Computed values

According to DFT-r2SCAN, Fe15Co12Cu2Ga3 in No. 115 (remark: the magnetic order is undecided) has a total magnetic moment of 0.00 μB per formula unit.
According to DFT-r2SCAN, U4Co3Ni in No. 25 (remark: the magnetic order is undecided) has a magnetic moment of 0.00 μB/formula unit.
At the DFT-r2SCAN level, SrMn4Al8 in I4/mmm shows a net magnetic moment of 0.00 μB per formula unit.
At the r²SCAN+rVV10 level, CsCuSiS3 in No. 14 shows a net moment per formula unit of 0.00 μB.
According to HSEsol, CdInAlTe4 in No. 82 has a total spin moment of 0.00 μB per formula unit.
According to r²SCAN+rVV10, KTh2SbTe3 in Cc has a magnetic moment of 0.00 μB per formula unit.
At the DFT-r2SCAN level, CoCuGa2 in No. 123 shows a magnetic moment of 0.00 μB/formula unit.
According to WC, MoFe2Al in Fm-3m (remark: not the ground state) has a magnetic moment per formula unit of 0.81 μB.
At the DFT (LDA) level, MnRuP4 in No. 10 (remark: another spin order may be lower) shows a net magnetic moment of 0.99 μB/formula unit.
At the DFT-r2SCAN level, BiCl3 in No. 63 shows a net magnetic moment of 0.00 μB/formula unit.
At the DFT-r2SCAN level, Ta2FeIr2CoAl2 in P-4m2 (remark: another spin order may be lower) shows a net moment per formula unit of 3.00 μB.
At the DFT-r2SCAN level, MgSi in No. 63 shows a total spin moment of 0.00 μB per formula unit.